Computed values

Within DFT (LDA), Al5AgS8 (F-43m) is found to have a volume of the unit cell (56 atoms) of 999.2 Å³.
CdZnO2 (Pmn21) was studied in DFT-PBEsol, where its volume of the unit cell equals 109.3 Å³ and its number of formula units Z equals 2.
Within r²SCAN+D4, SbTe3 (Cmcm) is found to have a volume of the unit cell (16 atoms) of 501.9 Å³.
tetragonal Hf5Ru4Zn (P4/mmm) was studied in DFT-PBEsol, where its volume of the unit cell (Z = 1) equals 166.7 Å³.
Within DFT-HSE06, KSiBO4 (Cm) is found to have a volume of the unit cell (28 atoms) of 332.4 Å³ and a volume per atom of 11.87 Å³.
trigonal Ge2Bi2S5 (P-3m1) was studied in DFT (LDA), where its volume of the unit cell (9 atoms) equals 197.3 Å³.
trigonal ordered Mg0.5Cd0.5S (P3m1) was studied in DFT-r2SCAN, where its volume of the unit cell (4 atoms) equals 96.04 Å³.
tetragonal CrFe4B2Si (I4/mcm) was studied in MACE-MPA-0 (machine-learned potential), where its volume of the unit cell equals 308.5 Å³ and its number of atoms in the cell equals 32.
monoclinic CaS2 (C2/c) was studied in mBEEF, where its volume of the unit cell (Z = 4) equals 278.7 Å³.
Within WC, cubic ordered Mg1.75Zn0.25Ge (P-43m) is found to have a volume of the unit cell (12 atoms) of 252.2 Å³ and a volume per atom of 21.02 Å³.
Within DFT-r2SCAN, monoclinic SnO(SO4) (C2/c) is found to have a volume of the unit cell (84 atoms) of 1058 Å³.
Within r²SCAN+U, tetragonal CaPaMo2O8 (I-4) is found to have a volume of the unit cell (24 atoms) of 295.4 Å³.